Computed values

PBEsol run on Ag1 La1 Se1 [P4/nmm] finished: unit-cell volume = 159.1 Å³, number of formula units Z = 2
r²SCAN run on Ga3 N5 Sc2 [Pm] finished: unit cell volume (20 atoms) = 243.2 Å³
r²SCAN run on N16 Zr15 [P-1] finished: conventional cell volume (Z = 1) = 382.5 Å³
PET-OMAD-S+D3(BJ) (machine-learned potential) run on S3 Sb4 Te3 [Cm] finished: volume of the conventional unit cell (20 atoms) = 520.7 Å³